Calculated properties

orthorhombic cuprous sulfate (Fddd, No. 70); r²SCAN+rVV10; hull distance 86 meV atom⁻¹; cohesive energy (E_coh) 4.25 eV/atom; ρ 4.36 g/cm³ [experiment: density = 3.605 g/cm³]
tetragonal CuGaAlO4 (P4122, No. 91); r²SCAN+U; heat of formation -2.2 eV/atom
orthorhombic LaPt (Cmcm, No. 63); r²SCAN; average phonon frequency of the La atoms 96 cm-1; average phonon frequency of the Pt atoms 70 cm-1
monoclinic Sc3BiPO (P21/m, No. 11); r²SCAN; absorption cross section per unit volume of a small sphere in water from 400 to 700 nm 12 μm²/μm³; absorption cross section per unit volume of a small sphere in water from 700 to 1350 nm 6.5 μm²/μm³
triclinic LiHI3 (P-1, No. 2); r²SCAN+rVV10; cohesive energy (E_coh) 2.18 eV/atom; ρ 4.21 g/cm³; E_form (SOC) -0.509 eV/atom
LuPO4 (I41/a); r²SCAN; splitting of the top two valence bands 0.00 eV
orthorhombic Pd4Ag2Au (Immm, No. 71); SevenNet-0 (machine-learned potential); softest optical mode frequency at q = 0 (negative if unstable) 33.68 cm-1
cubic MnV4Se8 (F-43m, No. 216); r²SCAN and HSE06; highest longitudinal-optic (LO) polar mode frequency 320 cm-1
orthorhombic KAuO2(010) on cubic GaAs(110); r²SCAN+rVV10; work per unit area to separate the interface into two free surfaces 0.244 J/m²; d_min (film–substrate) 3.30 Å; interface dipole -1.14 eV
hexagonal CaNi2Zn3 (P6/mmm, No. 191); r²SCAN; DOS(E_F) 0.50 per eV per atom
LaSc2AlN4 (Pmmm), on the lattice of YSc2AlN4; TASK; electronic DOS in a window of about ±0.2 eV centered on the Fermi energy 0.049 states/eV per atom
triclinic terbium pyrogermanate (P1, No. 1); HSE (remark: 4f levels left out); theoretical electronic band gap 5.6 eV